Q: What does MACE-MPA-0 (machine-learned potential) give for Cr3MnSi4 (R3)?
A: The cell volume (hexagonal axes, Z = 3) is 297.9 Å³.

Task: estimate the r2SCAN result for orthorhombic ZnSiN2 (Pna21, #33).
Answer: unit cell volume 164.7 Å³, number of formula units Z 4 and volume per atom 10.29 Å³

Task: estimate the PET-OMat-S (machine-learned potential) result for C11b Cr2Al (I4/mmm).
Answer: volume of the conventional unit cell (6 atoms) 77.07 Å³

Task: estimate the PBEsol result for CuBiSF2 (Cmcm, #63).
Answer: unit-cell volume (20 atoms) 348.1 Å³

Task: estimate the HSE12s result for Mg2Rh3In (Cmmm).
Answer: unit cell volume 181.5 Å³ and number of formula units Z 2

Task: estimate the r²SCAN+rVV10 result for spinel CuCo2S4.
Answer: conventional cell volume 829.4 Å³ and number of formula units Z 8

Task: estimate the HSE06 result for Na2MgC2O6 (R-3m, #166).
Answer: conventional cell volume (hexagonal axes, Z = 3) 353.5 Å³

Q: What does MACE-MPA-0 (machine-learned potential) give for La9Ga4 (I4/m, #87)?
A: The cell volume (26 atoms) is 785.3 Å³.